Computed values

Calculations on Nb3BeC (space group Cmcm) with r²SCAN yield a surface energy of the lowest termination of the easiest face of 2.56 J/m².